Crystal  Symmetry  Method  Remark  Result
TaMoCo  #107  r2SCAN  doubtful  conventional cell volume 90.52 Å³; number of atoms in the cell 6
IrNiGeSi  #6  PET-MAD-S 1.6 (machine-learned potential)  -  volume of the conventional unit cell 110.3 Å³; number of atoms in the cell 8; volume per atom 13.79 Å³
Zr5ZnSn3  #193  r2SCAN  -  cell volume V 383.8 Å³; number of formula units Z 2
Fe2Pt5  C2/c  r2SCAN  -  unit cell volume (28 atoms) 410.5 Å³
LaAl2Si2  #164  r2SCAN+rVV10  -  cell volume V (5 atoms) 108.1 Å³
Sc2WAl3  #63  r2SCAN  -  cell volume 432.7 Å³; number of atoms in the cell 24; volume per atom 18.03 Å³
Pb2Ta2O7  #65  r2SCAN+rVV10  -  unit cell volume (Z = 2) 281.2 Å³; volume per atom 12.78 Å³
NiRh2B2  #15  r2SCAN  -  conventional cell volume (20 atoms) 199.8 Å³; volume per atom 9.990 Å³
WMo2Al  #40  r2SCAN  -  unit cell volume 243.3 Å³; number of formula units Z 4
cementite-type Cr3C  -  PET-OMat-S (machine-learned potential)  -  cell volume (16 atoms) 155.3 Å³
Y5TaMo2O16  #13  r2SCAN  -  unit cell volume 603.8 Å³; number of formula units Z 2; volume per atom 12.58 Å³
Sc2HfN3  #71  r2SCAN  -  cell volume (12 atoms) 136.9 Å³
NiCuAl  Cmcm  LDA  -  cell volume V (Z = 4) 135.5 Å³
Ti2MoWSi8  #21  PET-OMAD-S (machine-learned potential)  -  unit-cell volume (24 atoms) 324.1 Å³
CrPCl  P3m1  LDA  -  unit cell volume 52.42 Å³; number of formula units Z 1
Pd3In2Sn3  R-3m  r2SCAN  -  unit cell volume (hexagonal axes) 493.4 Å³; number of formula units Z 3
Ru3MoN2  #156  r2SCAN+rVV10  -  cell volume V (6 atoms) 66.99 Å³
CdZn2S3  #9  PBEsol  -  unit cell volume 501.0 Å³; number of formula units Z 4
Hf3Cu2Ge3  #63  r2SCAN  -  conventional cell volume (Z = 4) 523.2 Å³
hcp Ru  P63/mmc  PET-OMat-S (machine-learned potential)  -  conventional cell volume 27.54 Å³; number of atoms in the cell 2; volume per atom 13.77 Å³
TiIr2  #227  r2SCAN+D3(BJ)-ATM  -  unit cell volume 375.6 Å³; number of formula units Z 8
RuRhFe2P4  #6  MACE-MPA-0 (machine-learned potential)  -  cell volume 100.1 Å³; number of atoms in the cell 8
In2B3As3Sb2  #44  PET-OMat-S (machine-learned potential)  -  unit cell volume (20 atoms) 423.8 Å³
SnHf2SiO8  P2  PBE  -  unit cell volume 133.6 Å³; number of formula units Z 1
La3Au3AsP2H3  #146  PET-MAD-S 1.6 (machine-learned potential)  -  volume of the conventional unit cell (hexagonal axes, Z = 3) 651.0 Å³; volume per atom 18.08 Å³
Mn2CoMg  #216  PET-OMat-S (machine-learned potential)  -  cell volume 211.0 Å³; number of atoms in the cell 16
TbB4  #127  r2SCAN0  -  cell volume V (Z = 4) 201.8 Å³
Ca2LaInSi  #107  r2SCAN  -  volume of the unit cell (10 atoms) 297.0 Å³
Ga4N3P  Cm  HISS  -  unit cell volume (16 atoms) 209.6 Å³
Ag2CuSeO4  #2  r2SCAN+rVV10  -  unit cell volume (Z = 10) 1078 Å³
ZrTi3N4  #74  PBEsol  -  cell volume 321.1 Å³; number of formula units Z 4
Li2ZrTeO6  R3  PET-OMat-S+D3(BJ) (machine-learned potential)  -  volume of the conventional unit cell (hexagonal axes) 322.8 Å³; number of formula units Z 3